{"formula": "WPt₇", "sg": "Fm3̄m", "xc": "GGA-PBEsol", "volume of the unit cell [Å³]": 481.7, "number of atoms in the cell": 32}
{"formula": "Co₄Cu₃", "sg": "R3̄m", "xc": "PET-OMat-S (machine-learned potential)", "conventional cell volume (hexagonal axes) [Å³]": 236.3, "number of formula units Z": 3, "volume per atom [Å³]": 11.25}
{"formula": "hafnium germanate", "sg": "C222₁", "xc": "MACE-MPA-0 (machine-learned potential)", "unit cell volume [Å³]": 607.4, "number of formula units Z": 4}
{"formula": "Nb₂MoRu", "sg": "Fm3̄m", "xc": "LDA", "volume of the conventional unit cell (16 atoms) [Å³]": 247.4}
{"formula": "RbLi2PS4", "sg": "I-42m", "xc": "HSEsol", "volume of the conventional unit cell [Å³]": 348.8, "number of formula units Z": 2, "volume per atom [Å³]": 21.80}
{"formula": "TaCu2Al5", "sg": "I4/mmm", "xc": "MACE-MPA-0 (machine-learned potential)", "unit cell volume (Z = 2) [Å³]": 230.8}
{"formula": "CsGeAs", "sg": "P3m1", "xc": "GGA-PBEsol", "unit-cell volume (3 atoms) [Å³]": 90.30}
{"formula": "ScPd₅P", "sg": "P4/mmm", "xc": "r²SCAN", "volume of the conventional unit cell [Å³]": 107.5, "number of formula units Z": 1}
{"formula": "PbAgAsS₄", "sg": "I4̄", "xc": "r²SCAN", "remark": "doubtful: two programs disagree under PBEsol", "unit cell volume (14 atoms) [Å³]": 405.5, "volume per atom [Å³]": 28.97}
{"formula": "Ca₂AsF", "sg": "R3̄m", "xc": "PET-MAD-S 1.6 (machine-learned potential)", "unit-cell volume (hexagonal axes) [Å³]": 259.7, "number of atoms in the cell": 12}
{"formula": "Y₄NiCu₃", "sg": "P4/mmm", "xc": "GGA-PBEsol", "conventional cell volume (8 atoms) [Å³]": 157.4, "volume per atom [Å³]": 19.68}
{"formula": "InBNP", "sg": "R3m", "xc": "PBE+D3(BJ)", "unit cell volume (hexagonal axes, Z = 3) [Å³]": 166.9}